First-principles data

formula & space group & theory & remark & result \\
\hline
a-Ta0.71Bi0.29O2.21 & - & r2SCAN+rVV10 & a learned potential made the glass & density 8.11 g cm⁻³ \\
LuAsSe & Pnma & r2SCAN + spin-orbit coupling & The undoped crystal's own electrons and holes change the coefficient by 10 μV/K or more up to 10¹⁹ per cm³ at 300 K, up to 10²⁰ at 600 K and up to 10²⁰ at 900 K, and the second set's often at heavier doping and lower temperature too. Those values, of which some even have their sign reversed, hang on the gap, and on giving electrons and holes the same relaxation time. r2SCAN usually makes a gap too narrow & intrinsic carrier concentration n_i at T = 300 K 4.9e+18 per cm³; intrinsic carrier concentration n_i at T = 600 K 2.5e+19 per cm³; intrinsic carrier concentration n_i at T = 900 K 6.9e+19 per cm³ \\